Calculated properties

intermetallic Pd9Pt2Au (P4/mmm)
functional: r2SCAN
palladium 4d density of states at the Fermi energy per eV per palladium atom: 1.56
platinum 5d density of states at the Fermi energy per eV per platinum atom: 1.80
gold 5d density of states at the Fermi energy per eV per gold atom: 0.43

intermetallic Hf3TaGa2 (Fmm2), (101)-oriented surface
functional: r2SCAN
surface energy γ: 2.21 J/m^2